Q: What does r²SCAN+rVV10 give for monoclinic ZrSe₃(001) deposited on cubic CeO₂(110)?
A: The work of separation W_sep is 0.443 J/m2, the d_min (film–substrate) is 3.40 Å and the interface dipole potential is -0.00621 eV.

Q: What does DFT-PBEsol give for a two-dimensional crystal of Mo₂ReS₈W (uniaxially strained by -1% along a shortest lattice vector)?
A: The workfunction is 4.09 eV.

Task: estimate the DFT (r2SCAN) result for hexagonal InN₂SbZr₄ (P6̄m2).
Answer: bulk modulus K 142 GPa

Task: estimate the DFT (r2SCAN) result for Sc2GeSe (R-3m) (+3.38% shear strain between [0001] and [1-100]).
Answer: lowest ω_opt(Γ) (< 0 if imaginary) 136.8 cm-1

Q: What does r²SCAN+rVV10 give for rhombohedral Bi₂SnTe₄ (R3̄m)?
A: The volume is 34.0 Å³ per atom.

Task: estimate the DFT (r2SCAN) result for Li4TaO4 (I4/m).
Answer: elastic shear modulus 43.3 GPa and Young's modulus (Y) 111 GPa

Task: estimate the DFT (r2SCAN) result for trigonal Pd₃Sc₂Zn (P3̄m1).
Answer: bulk modulus K 128 GPa

Q: What does hybrid DFT (HSE06) give for CuCd2GaTe4 (I-4)?
A: The volume is 31.3 Å³ per atom.

Task: estimate the r²SCAN+rVV10 with HSE06 band edges result for In2Se3-tet/HfSe₂ bilayer (remark: this method failed a lab check: barrier for holes).
Answer: valence band offset (bottom layer relative to the top layer) -0.379 eV

Q: What does r²SCAN+U give for triclinic O₅TaW (P1̄)?
A: The largest atom-resolved magnetic moment is 0.40 μ_B, the μ_0M_s is 0.00 T and the E(lowest non-FM order) − E(FM) is -26 meV per magnetic atom.

Q: What does r²SCAN+rVV10 give for monoclinic C₁₂H₈O₄ (C2/c)?
A: The electron occupation of the 2p subshell per carbon atom is 2.6, the occupied C 2p band center relative to the valence band maximum is -5.28 eV, the electron occupation of the 1s subshell per hydrogen atom is 0.6, the occupied H 1s band center relative to the valence band maximum is -6.47 eV, the electron occupation of the 2p subshell per oxygen atom is 4.6 and the occupied O 2p band center relative to the valence band maximum is -4.72 eV.

Task: estimate the DFT (r2SCAN) result for orthorhombic CsO₆TeU (Imma).
Answer: avg. Bader charge (Cs) 0.92 e, avg. Bader charge (U) 2.88 e, avg. Bader charge (Te) 3.50 e and avg. Bader charge (O) -1.21 e

Q: What does r²SCAN+rVV10 give for orthorhombic CuNpTe₃Tl (Cmcm)?
A: The total magnetic moment per atom is 0.00 μB per atom.

Q: What does HSE06 + spin-orbit coupling give for orthorhombic Ba₂LiSi₃ (Fddd)?
A: The undoped electrical conductivity over relaxation time at room temperature is 0.0055 ×10¹⁸ per Ω m s, the undoped electrical conductivity over relaxation time at 600 K is 0.37 ×10¹⁸ per Ω m s and the undoped electrical conductivity over relaxation time at 900 K is 1.7 ×10¹⁸ per Ω m s.

Q: What does HSE06 + spin-orbit coupling give for monoclinic AgS₃ScSr (P2₁/m)?
A: The undoped electrical conductivity over relaxation time at 900 K is 0.00027 ×10¹⁸ per Ω m s.

Task: estimate the r²SCAN+rVV10 result for hexagonal LiClO₄·3H₂O (P6₃mc).
Answer: distance between the nearest hydrogen and oxygen atoms 0.97 Å, distance between the nearest chlorine and oxygen atoms 1.44 Å and distance between the nearest lithium and oxygen atoms 2.08 Å